First-principles data

Calculations on a TaNi3 contact to CdTe (110) with r2SCAN with HSE06 band edges (remark: this method failed its lab check) yield an electron barrier of -0.06 eV and a hole barrier of 1.30 eV.

With r2SCAN+rVV10 with HSE06 band edges, we obtain for the Au (110)/single-layer SnSe2 contact (remark: this method failed a lab check: a barrier's change between two contacts, against spectra) an electron barrier of 0.041 eV and a hole barrier of 1.394 eV.

Calculations on the Fe (110) [Im-3m]/CuI (110) [F-43m] contact with r2SCAN+rVV10 with HSE06 band edges (remark: this method failed a lab check: a barrier's change between two metals on one substrate) yield an electron barrier of 1.10 eV and a hole barrier of 1.46 eV.

Calculations on Fm-3m Ni(111) on R-3m GaGeTe(0001) with r2SCAN+rVV10 with HSE06 band edges (remark: this method failed a lab check: a barrier's change between two metals on one substrate) yield an electron barrier of 0.44 eV and a hole barrier of 0.37 eV.